DFT results

| Formula | Symmetry | Theory | Result |
|---|---|---|---|
| Sc4SeS2 | #166 | DFT-r2SCAN | unscreened Drude plasma energy 1.55 eV; minimum unscreened plasma energy over polarizations 1.25 eV; lowest bulk plasmon energy 18.35 eV; localized surface plasmon resonance quality factor −ε_1/ε_2 at 633 nm 0.69; solar absorptivity of the opaque material 46 %; T_lum (film thickness 10 nm) 52 % |
| BaMg2Ag4Al | R-3m | DFT-r2SCAN | unscreened Drude plasma energy 5.09 eV; minimum unscreened plasma energy over polarizations 3.70 eV; lowest bulk plasmon energy 8.13 eV; localized surface plasmon resonance quality factor −ε_1/ε_2 at 633 nm 0.51; solar absorptivity of the opaque material 29 %; T_lum (film thickness 10 nm) 27 % |
| Ti2Ni3Zn2 | #166 | DFT-r2SCAN | unscreened Drude plasma energy 2.93 eV; minimum unscreened plasma energy over polarizations 2.80 eV; lowest bulk plasmon energy 13.44 eV; solar absorptivity of the opaque material 45 %; T_lum (film thickness 10 nm) 25 %; hyperbolic bandwidth 0.00 eV |
| Sc6GaSe3S2 | C2/m | DFT-r2SCAN | unscreened Drude plasma energy 3.61 eV; minimum unscreened plasma energy over polarizations 2.68 eV; lowest bulk plasmon energy 18.19 eV; localized surface plasmon resonance quality factor −ε_1/ε_2 at 633 nm 0.15; solar absorptivity of the opaque material 51 %; T_lum (film thickness 10 nm) 48 % |
| Ca2PtAl3 | #194 | DFT-r2SCAN | unscreened Drude plasma energy 3.53 eV; minimum unscreened plasma energy over polarizations 3.25 eV; lowest bulk plasmon energy 13.94 eV; localized surface plasmon resonance quality factor −ε_1/ε_2 at 633 nm 0.09; solar absorptivity of the opaque material 45 %; T_lum (film thickness 10 nm) 25 % |
| La3NiGa3Ge2 | #189 | DFT-r2SCAN | unscreened Drude plasma energy 2.94 eV; minimum unscreened plasma energy over polarizations 2.86 eV; lowest bulk plasmon energy 13.66 eV; solar absorptivity of the opaque material 45 %; T_lum (film thickness 10 nm) 19 %; hyperbolic bandwidth 0.00 eV |
| Sr4Ir3C5 | #12 | DFT-r2SCAN | unscreened Drude plasma energy 2.28 eV; minimum unscreened plasma energy over polarizations 0.33 eV; lowest bulk plasmon energy 1.51 eV; width of the transparency window above the plasmon 0.00 eV; solar absorptivity of the opaque material 61 %; T_lum (film thickness 10 nm) 49 % |
| Pd7AuTe2 | #139 | DFT-r2SCAN | unscreened Drude plasma energy 4.38 eV; minimum unscreened plasma energy over polarizations 3.86 eV; lowest bulk plasmon energy 22.01 eV; localized surface plasmon resonance quality factor −ε_1/ε_2 at 633 nm 0.22; solar absorptivity of the opaque material 37 %; T_lum (film thickness 10 nm) 24 % |
| VPt5Ge | P4/mmm | DFT-r2SCAN | unscreened Drude plasma energy 3.79 eV; minimum unscreened plasma energy over polarizations 2.78 eV; lowest bulk plasmon energy 22.97 eV; solar absorptivity of the opaque material 40 %; T_lum (film thickness 10 nm) 10 %; hyperbolic bandwidth 0.00 eV |
| Ca3MgGa | #63 | DFT-r2SCAN | unscreened Drude plasma energy 3.28 eV; minimum unscreened plasma energy over polarizations 3.16 eV; lowest bulk plasmon energy 10.25 eV; localized surface plasmon resonance quality factor −ε_1/ε_2 at 633 nm 0.83; solar absorptivity of the opaque material 35 %; T_lum (film thickness 10 nm) 43 % |
| Hf2MoCo | #123 | DFT-r2SCAN | unscreened Drude plasma energy 4.61 eV; minimum unscreened plasma energy over polarizations 4.07 eV; lowest bulk plasmon energy 13.93 eV; solar absorptivity of the opaque material 40 %; T_lum (film thickness 10 nm) 24 %; hyperbolic bandwidth 0.00 eV |
| La2Pd3GaAs4 | #115 | DFT-r2SCAN | unscreened Drude plasma energy 3.46 eV; minimum unscreened plasma energy over polarizations 2.12 eV; lowest bulk plasmon energy 14.42 eV; solar absorptivity of the opaque material 45 %; T_lum (film thickness 10 nm) 26 %; hyperbolic bandwidth 0.00 eV |